{"compound": "InPSeS3", "space_group": "P1, no. 1", "method": "r2SCAN+rVV10", "effective electron mass at 21° to the ab-plane normal [m0]": 0.77, "electron effective mass along a direction 8° from [01−1] [m0]": 1.4, "effective mass mn* for electrons 18° away from the a axis [m0]": 1.6}
{"compound": "CaSc2VO6", "space_group": "P1", "method": "r2SCAN+U", "average on-site force constant of Ca [N/m]": 160, "average on-site force constant of Sc [N/m]": 252, "average on-site force constant of V [N/m]": 341, "average on-site force constant of O [N/m]": 188}
{"compound": "HfSn2Se6", "space_group": "R-3, no. 148", "system": "2 GPa", "method": "LDA", "calculated band gap [eV]": 0.00}
{"compound": "Mn0.5Sc0.5B2", "space_group": "P6/mmm, no. 191", "system": "random alloy", "method": "r2SCAN", "mean magnitude of ms(Mn) inside atomic spheres [μB]": 3.18}
{"compound": "Ca2Y", "space_group": "Cmcm, no. 63", "method": "r2SCAN", "average net Bader charge per Ca atom [e]": 0.68, "average net Bader charge per Y atom [e]": -1.36}
{"compound": "LiCuF5", "space_group": "C2/c, no. 15", "method": "r2SCAN", "Cu 3d orbital occupancy per atom": 8.5, "normalized first moment of the occupied Cu 3d projected density of states about the VBM [eV]": -4.13, "F 2p orbital occupancy per atom": 5.5, "normalized first moment of the occupied F 2p projected density of states about the VBM [eV]": -1.96}
{"compound": "ScPt3 on Si(111)", "method": "r2SCAN", "interfacial energy [J/m^2]": -0.24}
{"compound": "Y3PO3", "space_group": "C2/m, no. 12", "method": "r2SCAN shifted to the HSE06 gap", "calculated offset of the absorption onset above the band gap [eV]": 0.24, "energy at which direct absorption first reaches 10 per micrometre [eV]": 2.57, "589 nm absorption coefficient due to k-conserving transitions [per μm]": 0.00, "ideal PCE at 0.5 μm absorber thickness (direct transitions only) [%]": 14.1}
{"compound": "Ba2Mg2Ag", "space_group": "C2/c, no. 15", "method": "r2SCAN", "logarithmic volume derivative of the magnetic moment": 1.12}
{"compound": "BaSr3F8", "space_group": "Pm-3m, no. 221", "method": "r2SCAN", "highest polar LO phonon frequency [1/cm]": 375}
{"compound": "MgRhAu", "space_group": "Cm, no. 8", "method": "r2SCAN", "DOS(EF) [per eV per atom]": 0.54}
{"compound": "ScGaN2", "space_group": "Cm, no. 8", "system": "-1% uniaxial strain parallel to [010]", "method": "r2SCAN", "lowest zone-center optical phonon frequency (negative if imaginary) [1/cm]": 134.7}
{"compound": "Ba2Sr8Mg", "space_group": "C2/m, no. 12", "method": "r2SCAN", "shear modulus μ [GPa]": 6.6, "E-modulus [GPa]": 16.7, "Poisson ratio (ν)": 0.27, "mass per unit volume [g/cm^3]": 2.78, "bulk modulus (K) [GPa]": 11.9, "universal anisotropy factor AU": 2.6}
{"compound": "Pa6NpN12", "space_group": "R-3, no. 148", "method": "r2SCAN", "rms vibrational amplitude of protactinium in the c direction at 298 K [Å]": 0.052, "r.m.s. amplitude of thermal vibration of Pa transverse to the c-axis at T = 298 K [Å]": 0.052, "rms vibrational amplitude of neptunium in the c direction at 298 K [Å]": 0.050, "r.m.s. amplitude of thermal vibration of Np transverse to the c-axis at T = 298 K [Å]": 0.046, "rms vibrational amplitude of nitrogen in the c direction at 298 K [Å]": 0.073, "r.m.s. amplitude of thermal vibration of N transverse to the c-axis at T = 298 K [Å]": 0.075}
{"compound": "Lu(SeO3)F", "space_group": "P2_1/c, no. 14", "method": "r2SCAN+U, at the ground state's structure", "estimated energy of the trivalent cerium 5d state below the bottom of the conduction band [eV]": 0.29}
{"compound": "CdSnAs2(110) (I-42d)/PbSe(110) (Fm-3m) heterojunction", "method": "r2SCAN+rVV10 with HSE06 band edges", "ΔEv (CdSnAs2 relative to PbSe) [eV]": -0.0494}
{"compound": "BaNiC2", "space_group": "Amm2", "system": "at 600 K", "method": "r2SCAN", "κL [W/(m K)]": 5.3, "κ_lat without phonon-isotope scattering [W/(m K)]": 5.4, "lattice thermal conductivity κL for 100 nm grains [W/(m K)]": 3.8, "lattice component of thermal diffusivity [mm²/s]": 2.2, "volumetric heat capacity at constant volume [MJ/(m³ K)]": 2.39, "Cv-weighted anharmonic phonon linewidth as % of frequency": 3.5}
{"compound": "Y2TaPt3Si4", "space_group": "P-4m2", "method": "r2SCAN", "ratio of absorption cross-section to particle volume for a small sphere suspended in water at wavelengths of 400 to 700 nm [μm²/μm³]": 16, "ratio of absorption cross-section to particle volume for a small sphere suspended in water at wavelengths of 700 to 1350 nm [μm²/μm³]": 4.9}
{"compound": "AgMnScCl6", "space_group": "P-31c", "method": "r2SCAN+U", "formation energy [eV atom⁻¹]": -1.76}
{"compound": "KNdPdO3", "space_group": "C2/m, no. 12", "method": "r2SCAN", "effective mass of holes in the b direction [m0]": 1.1, "hole effective mass along the c axis [m0]": 18}
{"compound": "Ba3Ge4Si2", "space_group": "C2/m, no. 12", "method": "r2SCAN", "ratio of absorption cross-section to particle volume for a small sphere suspended in water at wavelengths of 400 to 700 nm [μm²/μm³]": 10, "ratio of absorption cross-section to particle volume for a small sphere suspended in water at wavelengths of 700 to 1350 nm [μm²/μm³]": 5.4}
{"compound": "Sr4Sb3", "space_group": "I-43d", "method": "r2SCAN+rVV10", "Sb 5s orbital occupancy per atom": 1.8, "antimony 5s band centre (filled states only, Fermi level at zero) [eV]": -7.94, "Sb 5p orbital occupancy per atom": 4.8, "antimony 5p band centre (filled states only, Fermi level at zero) [eV]": -1.00}
{"compound": "TaTiSi2C4", "space_group": "P3m1", "method": "HSE06", "lowest zone-center optical phonon frequency (negative if imaginary) [1/cm]": 80.53}
{"compound": "BaBPO5", "space_group": "P3221", "system": "(11-20) surface, ending in 2 O over BaP, 2 O and 2 B, from the bulk band edges", "method": "r2SCAN", "conduction band minimum below the vacuum level [eV]": 0.61}